Crystal; Symmetry; Method; Result
HfNbC2; #164; MACE-MPA-0 (machine-learned potential); "unit cell volume 50.13 Å³; number of atoms in the cell 4"
Au6LiAg; #65; MACE-MPA-0 (machine-learned potential); "unit cell volume 282.0 Å³; number of atoms in the cell 16; volume per atom 17.63 Å³"
calcite-type GaBO3; R-3c; LDA; "unit cell volume (hexagonal axes, Z = 6) 250.9 Å³; volume per atom 8.364 Å³"
Ge2N2O; #44; PBE+D3(BJ); "unit cell volume 138.7 Å³; number of atoms in the cell 10"
A15-type V3Ge; -; LDA; unit cell volume (Z = 2) 101.5 Å³
BaAl2Sn2; #62; r²SCAN; "unit cell volume 582.2 Å³; number of formula units Z 4"
MoO2; Fm-3m; r²SCAN; "unit cell volume 119.4 Å³; number of atoms in the cell 12; volume per atom 9.948 Å³"
TlHgInBr6; P312; LDA; "unit cell volume (9 atoms) 284.7 Å³; volume per atom 31.64 Å³"
NbMoCu; #129; TM; unit cell volume (Z = 2) 90.39 Å³
CsEuHgSe3; #63; r²SCAN+rVV10; "unit cell volume 764.6 Å³; number of formula units Z 4; volume per atom 31.86 Å³"
FeB; #221; PBE; "unit cell volume 15.34 Å³; number of atoms in the cell 2"
Rb4PCl; #187; PBEsol; "unit cell volume 209.3 Å³; number of formula units Z 1"
Ti6AlSnC2; Fm-3m; SOGGA; "unit cell volume (40 atoms) 576.3 Å³; volume per atom 14.41 Å³"
NaAuBaTe2; P2/c; r²SCAN; "unit cell volume 361.4 Å³; number of formula units Z 2"
Ba2MgAu; #160; r²SCAN; unit cell volume (hexagonal axes, Z = 3) 516.1 Å³
Y2InN3; #47; LDA; "unit cell volume 161.7 Å³; number of atoms in the cell 12"
Mo2RhCu; #47; r²SCAN; unit cell volume (4 atoms) 56.37 Å³
Sr2PdZn; #160; r²SCAN+rVV10; "unit cell volume (hexagonal axes, 12 atoms) 392.8 Å³; volume per atom 32.73 Å³"
InRuO3; P63; r²SCAN; "unit cell volume 348.6 Å³; number of atoms in the cell 30"
MnVF6; #148; r²SCAN; "unit cell volume (hexagonal axes) 308.9 Å³; number of formula units Z 3"
Ga5PAs2Sb2; #44; optPBE-vdW; "unit cell volume 517.7 Å³; number of atoms in the cell 20; volume per atom 25.89 Å³"
Na2H(OH); Cm; r²SCAN; unit cell volume (Z = 2) 113.5 Å³
PuAsTe; P4/nmm; PBEsol; unit cell volume (Z = 2) 143.4 Å³
AgInSn2; P4/mmm; r²SCAN; "unit cell volume 97.39 Å³; number of formula units Z 1; volume per atom 24.35 Å³"
Bi7O5F11; #5; rev-vdW-DF2; "unit cell volume 692.3 Å³; number of formula units Z 2"
C4H5BrClN3; #2; PET-MAD-S 1.6+D3(BJ) (machine-learned potential); "unit cell volume 328.9 Å³; number of atoms in the cell 28"
HgMg3S2Te2; #156; PBEsol; "unit cell volume 223.8 Å³; number of formula units Z 1"
YIr2Ga2; #129; r²SCAN; unit cell volume (Z = 2) 179.5 Å³
Al3BP3As; Pmm2; GFN1-xTB (tight binding); "unit cell volume (Z = 1) 151.1 Å³; volume per atom 18.88 Å³"
MgYRh2Sn2; #164; MACE-MPA-0 (machine-learned potential); "unit cell volume 122.1 Å³; number of atoms in the cell 6"
Ag2IBr; #123; PBE; "unit cell volume 103.9 Å³; number of atoms in the cell 4; volume per atom 25.97 Å³"
MgLaNi2Bi2; #164; LDA; unit cell volume (Z = 1) 123.8 Å³